Formula	Space group	Case	Functional	Remark	Result
HfRhAs	P-62m	(10-10) surface, 22.9 Å film	hybrid DFT (HSE06)	-	mean density of states in a window of roughly ±0.2 eV centred on EF 0.284 states/eV per atom
RuCu3Al	#107	-	AM05	-	mean density of states in a window of roughly ±0.2 eV centred on EF 0.715 states/eV per atom
Co4Ni5In	P4/mmm	-	hybrid DFT (HSE06)	doubtful: the cell isn't fully relaxed	mean density of states in a window of roughly ±0.2 eV centred on EF 0.294 states/eV per atom; DOS spin polarization near EF -23.22 %; maximum atom-resolved spin moment 2.086 Bohr magnetons
Y2Fe4Si3Ge	#38	(001) biaxial strain, ε = +1.2%	MS1	-	mean density of states in a window of roughly ±0.2 eV centred on EF 0.727 states/eV per atom
CaFeCoP2	#119	fixed BaFeCoP2 cell	HSE12s	-	mean density of states in a window of roughly ±0.2 eV centred on EF 0.280 states/eV per atom
(010) MgNiSi surface	#62	5.9 Å thin film	TM	-	mean density of states in a window of roughly ±0.2 eV centred on EF 0.442 states/eV per atom
Sb3Al2N5	#119	-	TASK	-	mean density of states in a window of roughly ±0.2 eV centred on EF 0.167 states/eV per atom
MgCuSn2	#63	-	DFT-PBEsol	-	mean density of states in a window of roughly ±0.2 eV centred on EF 0.393 states/eV per atom
TaV2Si6	#21	-	r2SCAN+SOC	-	mean density of states in a window of roughly ±0.2 eV centred on EF 0.448 states/eV per atom
PtNi5	#187	-	OFR2	-	mean density of states in a window of roughly ±0.2 eV centred on EF 1.881 states/eV per atom; DOS spin polarization near EF -81.38 %; maximum atom-resolved spin moment 0.730 Bohr magnetons
SrCu	R-3m	-	DFT-PBEsol	-	mean density of states in a window of roughly ±0.2 eV centred on EF 0.582 states/eV per atom; Drude ħω_p (rms average over x, y and z) 3.755 eV; in-plane Drude plasma frequency 3.677 eV; c-axis Drude plasma frequency 3.908 eV; bulk resistivity × MFP, directional mean 20.69 10⁻¹⁶ Ω m²; basal-plane ρλ 21.50 10⁻¹⁶ Ω m²
TlAu2Sb	Pm	-	r2SCAN+D3(BJ)	-	mean density of states in a window of roughly ±0.2 eV centred on EF 0.350 states/eV per atom
Sc3TaCo4	#123	(001) biaxial strain, ε = -2%	DFT (r2SCAN)	-	mean density of states in a window of roughly ±0.2 eV centred on EF 0.707 states/eV per atom; E_strained − E_unstrained 7.956 meV/atom; mean in-plane stress σ∥ (positive = tensile) -4.152 GPa
TaMoSe2Te2	#156	biaxially strained by +1.6% in the (0001) plane, cell otherwise fixed	hybrid DFT (HSE06)	-	mean density of states in a window of roughly ±0.2 eV centred on EF 0.385 states/eV per atom
(10-10) Mg3RhPt2In3 surface	#189	20.0 Å thin film	HSE12	-	mean density of states in a window of roughly ±0.2 eV centred on EF 0.343 states/eV per atom
(100) PtZn3 surface	#139	3.8 Å thin film	DFT-PBEsol	doubtful	mean density of states in a window of roughly ±0.2 eV centred on EF 0.424 states/eV per atom
ZnGaSnBi3	#44	applied [001]–[100] shear of +6.75%	HSEsol	-	mean density of states in a window of roughly ±0.2 eV centred on EF 0.091 states/eV per atom
PtTe5	Cmmm	at 4.5 GPa	LDA (VWN)	-	mean density of states in a window of roughly ±0.2 eV centred on EF 0.362 states/eV per atom
Gd2BiO2	I4/mmm	+1% biaxial strain in the (001) plane	DFT-PBEsol	-	mean density of states in a window of roughly ±0.2 eV centred on EF 0.142 states/eV per atom; DOS spin polarization near EF -10.13 %; maximum atom-resolved spin moment 6.833 Bohr magnetons; E_strained − E_unstrained 2.128 meV/atom; mean in-plane stress σ∥ (positive = tensile) 1.660 GPa
MoAgNi2	#119	-	r2SCAN+rVV10	-	mean density of states in a window of roughly ±0.2 eV centred on EF 0.889 states/eV per atom; avg. Fermi velocity vF 2.548 10⁵ m/s
Ta2Si3C4Ge	#119	-	hybrid DFT (HSE06)	doubtful	mean density of states in a window of roughly ±0.2 eV centred on EF 0.393 states/eV per atom
Sn2NbSe2Te4	#156	-	DFT (LDA)	-	mean density of states in a window of roughly ±0.2 eV centred on EF 0.511 states/eV per atom
AuCu4	I4/m	-	WC	-	mean density of states in a window of roughly ±0.2 eV centred on EF 0.283 states/eV per atom
Y3Tl	#221	(111) biaxial strain, ε = +0.75%	DFT (LDA)	-	mean density of states in a window of roughly ±0.2 eV centred on EF 1.501 states/eV per atom; avg. Fermi velocity vF 2.267 10⁵ m/s; E_strained − E_unstrained 1.029 meV/atom; mean in-plane stress σ∥ (positive = tensile) 0.777 GPa
TiV2	-	(10-10) thin film, around 13 Å in thickness	DFT-PBEsol	-	mean density of states in a window of roughly ±0.2 eV centred on EF 1.645 states/eV per atom
Hf2Ti2CN2	#44	-	DFT-PBEsol	-	mean density of states in a window of roughly ±0.2 eV centred on EF 0.559 states/eV per atom; Hill-averaged shear modulus GH 132.7 GPa; polycrystalline Young's modulus (Hill) 333.4 GPa; νH 0.256; speed of sound (longitudinal, polycrystalline) 6.486 km s⁻¹; speed of sound (shear waves, polycrystal) 3.713 km s⁻¹
Nb2GaC MAX phase	-	-	OFR2	-	mean density of states in a window of roughly ±0.2 eV centred on EF 0.439 states/eV per atom
TiCo4Ga3	#47	-	DFT (r2SCAN)	doubtful: a missing or small moment may come from starting with too little spin, or none	mean density of states in a window of roughly ±0.2 eV centred on EF 0.456 states/eV per atom
MgLiP	#129	-	BEEF-vdW	-	mean density of states in a window of roughly ±0.2 eV centred on EF 0.058 states/eV per atom; Hill-averaged shear modulus GH 47.22 GPa; polycrystalline Young's modulus (Hill) 112.1 GPa; single-crystal elastic constant C11 144.6 GPa; single-crystal elastic constant C12 8.78 GPa; single-crystal elastic constant C13 27.66 GPa
MgAg4Zn2Ga	#123	-	optPBE-vdW	-	mean density of states in a window of roughly ±0.2 eV centred on EF 0.286 states/eV per atom
(010) BaRh2Si2 surface	#14	10.0 Å thin film	hybrid DFT (HSE06)	-	mean density of states in a window of roughly ±0.2 eV centred on EF 0.331 states/eV per atom
Sc3As2S	-	(10-10) thin film, ≈10-Å-thick layer, film plane {211} in the underlying cubic frame, outermost Sc exchanged for In	DFT (r2SCAN)	-	mean density of states in a window of roughly ±0.2 eV centred on EF 0.170 states/eV per atom